{"formula": "IrPtNi2Si4", "sg": "Pm, #6", "xc": "MACE-MPA-0 (machine-learned potential)", "unit-cell volume (Z = 1) [Å³]": 108.5}
{"formula": "Ca2PdAuP2", "sg": "Amm2", "xc": "DFT-PBEsol", "unit-cell volume (Z = 2) [Å³]": 238.6}